First-principles data

CuAlTe₂ (copper aluminum telluride) (I4̄2d, no. 122), temperature: 900, carriers: electrons, doping: 19 / AMSET, without screening, in r2SCAN with spin-orbit coupling / AMSET thermopower at n = 10¹⁹ cm⁻³ and T = 900 K: -496 μV/K
PbCu₂O₂ (lead copper oxide) (C2/c, no. 15), temperature: 900, bands: hse06, carriers: electrons, doping: 19 / AMSET without the carriers' screening of phonons (r2SCAN's bands fitted to HSE06's, with spin-orbit coupling) / AMSET thermopower at n = 10¹⁹ cm⁻³ and T = 900 K: -338 μV/K / peak n-type thermoelectric power factor S²σ at 900 K from AMSET: 4.6 μW/(cm K²) / AMSET power factor at 900 K and optimal electron doping along the most favourable axis: 6.4 μW/(cm K²) / ratio of the maximum n-type power factor along the best axis to the worst-axis power factor at the same carrier concentration (AMSET, 900 K): 2.3 / peak dimensionless figure of merit for electron carriers at 900 K with an assumed phonon thermal conductivity κph: 0.32